Computed values

At the PET-OMAD-S (machine-learned potential) level, Sc6Al2CN (Fm-3m) shows a lowest optical-branch frequency at the BZ center (negative for an imaginary mode) of 97.76 1/cm. According to HSE06 with spin–orbit coupling, electrons as charge carriers in BaCuSi2P3 (P21/m) has a S (300 K, doping 1e+18 cm⁻³) of -416 μV K⁻¹, a S (300 K, doping 1e+19 cm⁻³) of -222 μV K⁻¹ and a S (300 K, doping 1e+20 cm⁻³) of -68 μV K⁻¹. At the DFT-r2SCAN level, Li3AgU3Se8 (R-3m) shows an average volume per atom of 25 Å^3/atom. At the r²SCAN+rVV10 level, a (331)-oriented face-centered cubic La surface shows a γ_surf of 0.9 J/m2. At the r²SCAN+U level, Ba4Sn3MoO12 (I4/mmm) shows a Ba 5p orbital occupancy per atom of 5.9, an occupied Ba 5p band centre relative to the VBM of -11.68 eV, a Sn 5s orbital occupancy per atom of 0.6, an occupied Sn 5s band centre relative to the VBM of -8.02 eV, a Sn 5p orbital occupancy per atom of 0.9 and an occupied Sn 5p band centre relative to the VBM of -5.32 eV. At the r²SCAN+rVV10 level, Cs2PbHg2Te4 (C2/m) shows an average volume per atom of 38 Å^3/atom. According to r²SCAN with spin–orbit coupling, Na2CeMnCl8 (P2/m) has a μ_orb of Ce (spins ∥ [3 0 −2]) of -0.095 Bohr magnetons. According to r²SCAN with HSE06 band edges, Si_{As} in AgSnO(AsO4) (C2/c) (remark: further charges may be stable) has an acceptor ionization energy (0/-) of 1.13 eV and a (0/-) acceptor level below the conduction band of 1.16 eV.